DFT results

Compound  Space group  Method  Remark  Result
Ba3 Gd4 O9  R32, No. 155  r²SCAN  -  unit-cell volume (hexagonal axes) 850.1 Å³; number of atoms in the cell 48; volume per atom 17.71 Å³
RbVS2O8  C2/m  PET-OMat-S (machine-learned potential)  -  unit-cell volume (Z = 2) 371.6 Å³; volume per atom 15.49 Å³
Cu2 Ir1 Mn3 Si6  C2/m, No. 12  r²SCAN+rVV10  -  unit-cell volume 273.2 Å³; number of atoms in the cell 24; volume per atom 11.39 Å³
Hf3 Si4 Ta4 Ti1  Amm2, No. 38  MACE-MPA-0 (machine-learned potential)  -  unit-cell volume 407.5 Å³; number of formula units Z 2; volume per atom 16.98 Å³
Fe1 Ni3 Rh3  I4mm, No. 107  HSE  doubtful: the cell isn't fully relaxed  unit-cell volume (14 atoms) 178.7 Å³
As2 Ge1 Pd1  P2₁/c, No. 14  r²SCAN+rVV10  -  unit-cell volume 631.4 Å³; number of formula units Z 8
HfPt5  Cmmm  MACE-MPA-0 (machine-learned potential)  -  unit-cell volume (Z = 2) 194.1 Å³
I12 Ir1 La7  R3̄, No. 148  r²SCAN+rVV10  -  unit-cell volume (hexagonal axes, Z = 3) 2465 Å³; volume per atom 41.09 Å³